Computed values

| crystal | symmetry | method | extinction coefficient k of the film at 248 nm | optical constant n of the film at a wavelength of 248 nm |
|---|---|---|---|---|
| Ca2RhO4 | Cmce | r2SCAN, with independent particles | 0.64 | 2.13 |